Calculated properties

We ran PET-OMat-S (machine-learned potential) on Ni₃Co₃Sn₂ (space group No. 25) and found that its unit cell volume is 103.7 Å³, its number of atoms in the cell is 8 and its volume per atom is 12.96 Å³.